Simulation summary

crystal & space group & system & functional & remark & result \\
\hline
Na2PdS2 & Cmc21 & - & DFT (r2SCAN) & - & constant-volume specific heat capacity at 298 K 0.534 J g⁻¹ K⁻¹ \\
BeRbCl3 & #12 & - & r2SCAN+rVV10 shifted to the HSE06 gap & - & principal refractive index at 589 nm (43° from a) 1.65; principal refractive index at 589 nm (axis inclined 44° to c) 1.67; b-axis refractive index at 589 nm 1.67 \\
PtNa2Se2 & #36 & interstitial Na (Na_i), in the growth that favours it most & r2SCAN with HSE06 band edges & - & formation energy in the +1 charge state with the Fermi level at the valence band maximum 0.46 eV; formation energy in the 0 charge state with the Fermi level at the valence band maximum 2.23 eV \\
double perovskite TmSr2SbO6 & - & at 600 K & DFT (r2SCAN) & - & lattice thermal conductivity along the a axis within a single 100 nm grain 1.7 W m⁻¹ K⁻¹; b-axis κph within one 100 nm crystallite 1.7 W m⁻¹ K⁻¹; single-grain lattice thermal conductivity κl (c axis, 100 nm grain) 1.7 W m⁻¹ K⁻¹ \\
H4CdO2F2 & #12 & on the lattice of H4NiO2F2 & vdW-DF & - & calculated band gap 3.84 eV \\
HfCuTlSe3 & #63 & - & DFT (r2SCAN) & - & lowest Γ-point phonon frequency excluding acoustic modes (imaginary reported as negative) 26.90 1/cm; average κL at 300 K 0.913 W m⁻¹ K⁻¹; mean phonon thermal conductivity κph at 300 K, excluding phonon-isotope scattering 0.918 W m⁻¹ K⁻¹ \\
GaPd3Ca2 & #166 & - & LAK & - & DOS within ~0.4 eV of EF 0.369 states/eV per atom \\
Zn2Ta3N2 & #194 & - & DFT (r2SCAN) & - & crystallographic density Dx 12.69 g/cm^3; cohesive energy Ec 5.87 eV atom⁻¹; density of states at the Fermi level 0.577 per eV per atom \\
V2AuAgS4 & #164 & - & DFT (r2SCAN) & - & abs(m_spin) on V (SOC) 0.81 μB \\
HfZrGe2O8 & P-42m & - & WC & - & enthalpy of formation -2.39 eV atom⁻¹ \\
RhMnBaO6 & #149 & at 300 K & DFT (r2SCAN) & - & median speed of the phonons responsible for heat conduction along the easiest heat-flow direction 2.0 km/s; median heat-carrier lifetime in the most thermally conductive direction 6.2 ps \\
HgLu2S4 & #227 & - & DFT (r2SCAN) & - & energy above hull (E_hull) 0.0 meV/atom; cohesive energy Ec 4.73 eV atom⁻¹; crystallographic density Dx 6.63 g/cm^3; formation enthalpy with spin-orbit coupling -1.735 eV atom⁻¹ \\
Lu2EuSe3 & #164 & - & DFT (r2SCAN) & - & enthalpy of formation -1.97 eV atom⁻¹ \\
Th2Ce3O9 & #8 & - & r2SCAN+U & - & net μ_spin (SOC) 1.97 μB per formula unit \\
K2RbI3 & #164 & neutral I monovacancy (VI) (next to 3 K and 3 Rb), 24-atom cell & DFT (LDA) & doubtful: the moment doesn't fit the electron count, so bands are partly filled on this k-mesh & total magnetization of the cell 0.889 μB; largest atomic spin magnetic moment 0.026 μB \\
Pd9CrSc2 & #123 & - & DFT (r2SCAN) & - & number of 3d electrons per scandium atom in filled states 1.7; mean energy of the filled scandium 3d states measured from the Fermi level -2.71 eV; number of 3d electrons per chromium atom in filled states 4.8; mean energy of the filled chromium 3d states measured from the Fermi level -1.77 eV; number of 4d electrons per palladium atom in filled states 9.3; mean energy of the filled palladium 4d states measured from the Fermi level -2.78 eV \\